First-principles data

* CaAg4Ga2 (R-3m, No. 166): r2SCAN meta-GGA reflectance at a wavelength of 450 nm 68 %, reflectance at a wavelength of 550 nm 81 %, reflectance at a wavelength of 633 nm 84 %, reflectance at a wavelength of 650 nm 84 %
* Sc3NiIr (Pmmn, No. 59): r2SCAN meta-GGA reflectance at a wavelength of 450 nm 46 %, reflectance at a wavelength of 550 nm 51 %, reflectance at a wavelength of 633 nm 51 %, reflectance at a wavelength of 650 nm 51 %
* CaAg3Zn2 (Cmcm, No. 63): r2SCAN meta-GGA reflectance at a wavelength of 450 nm 69 %, reflectance at a wavelength of 550 nm 74 %, reflectance at a wavelength of 633 nm 73 %, reflectance at a wavelength of 650 nm 73 %
* BaMg11 (I41/amd, No. 141): r2SCAN meta-GGA reflectance at a wavelength of 450 nm 82 %, reflectance at a wavelength of 550 nm 81 %, reflectance at a wavelength of 633 nm 81 %, reflectance at a wavelength of 650 nm 81 %
* Y4MgPdZn2 (R-3m): r2SCAN meta-GGA reflectance at a wavelength of 450 nm 51 %, reflectance at a wavelength of 550 nm 48 %, reflectance at a wavelength of 633 nm 49 %, reflectance at a wavelength of 650 nm 48 %
* Zr3Ni2Zn9 (Immm, No. 71): r2SCAN meta-GGA reflectance at a wavelength of 450 nm 49 %, reflectance at a wavelength of 550 nm 52 %, reflectance at a wavelength of 633 nm 53 %, reflectance at a wavelength of 650 nm 54 %
* Zr6O2N (Pnnm): r2SCAN meta-GGA reflectance at a wavelength of 450 nm 46 %, reflectance at a wavelength of 550 nm 48 %, reflectance at a wavelength of 633 nm 49 %, reflectance at a wavelength of 650 nm 50 %
* Ca3YZr2As6 (C2/m, No. 12): r2SCAN meta-GGA reflectance at a wavelength of 450 nm 27 %, reflectance at a wavelength of 550 nm 42 %, reflectance at a wavelength of 633 nm 42 %, reflectance at a wavelength of 650 nm 42 %